Crystal  Symmetry  System  Functional  γ [mJ/(mol K²)]  experiment
ordered Zr0.5Ti0.5B2  P6/mmm  -  PBEsol+DMFT  0.840  -
rock-salt VN  Fm-3m  at 16 GPa  PBEsol+DMFT  5.298  VN (B1, Fm-3m) at ambient pressure: Sommerfeld coefficient = 8.6 mJ/(mol K²) (low-temperature specific heat)